[r2SCAN+rVV10] P63/mmc Hf(0001) on Fm-3m LuS(100): work of separation = 2.21 J/m², smallest cross-interface atomic separation = 2.66 angstrom, work function difference (film minus the substrate) = 2.23 eV
[r2SCAN+rVV10] KF(100) [Fm-3m] on Y2MoO6(100) [C2/c]: work of separation = 0.975 J/m², smallest cross-interface atomic separation = 2.24 angstrom, interface dipole potential step ΔV = -2.48 eV
[r2SCAN+rVV10] SrAu2O4(112) [I41/a] on Y2SiO5(20-1) [C2/c]: work of separation = 0.99 J/m², smallest cross-interface atomic separation = 1.97 angstrom, interface dipole potential step ΔV = 0.92 eV
[r2SCAN+rVV10] MnPt(110) [P4/mmm] on CaAgP(10-10) [P-62m] (remark: this method failed a lab check: work of separation): work of separation = 2.67 J/m²
[r2SCAN+rVV10] ScBO3(10-14) [R-3c] on TeO2(100) [P41212]: work of separation = 0.805 J/m², smallest cross-interface atomic separation = 2.16 angstrom, interface dipole potential step ΔV = 1.34 eV
[r2SCAN+rVV10] I4/mmm Gd2BiO2(001) on I4mm BaSrTi2O6(110) [perovskite (100)] (remark: this method failed a lab check: work of separation): work of separation = 3.08 J/m²
[r2SCAN+rVV10] Au(001) on MoN(10−10) (δ-MoN structure): work of separation = 1.95 J/m², work of adhesion (limited to the metal's work of cohesion) = 1.95 J/m², Young contact angle θY = 66 degrees, interfacial separation = 1.87 angstrom
[r2SCAN+rVV10] Cu(111) on Ca-ended CaZrO3(010) (orthorhombic perovskite structure) (remark: this method failed a lab check: a work of adhesion's change between two substrates): work of separation = 0.960 J/m², work of adhesion (limited to the metal's work of cohesion) = 0.958 J/m², Young contact angle θY = 119 degrees
[r2SCAN+rVV10] TaP(101) [I41md] on MgO(100) [Fm-3m], fit 2 (remark: this method failed a lab check: work of separation): work of separation = 0.586 J/m²
[r2SCAN+rVV10] RbCaF3(110) [Pm-3m] on LaAlO3(10-14) [R-3c]: work of separation = 1.35 J/m², smallest cross-interface atomic separation = 1.85 angstrom, interface dipole potential step ΔV = -0.85 eV
[r2SCAN+rVV10] C2/c CaAl4O7(100) on P212121 BaGeO3(001): work of separation = 1.12 J/m², smallest cross-interface atomic separation = 1.82 angstrom, interface dipole potential step ΔV = 1.09 eV
[r2SCAN+rVV10] PtSi(101) [Pnma] on K(110) [Im-3m], fit 2: work of separation = 1.35 J/m², smallest cross-interface atomic separation = 3.06 angstrom, work function difference (film minus the substrate) = 2.62 eV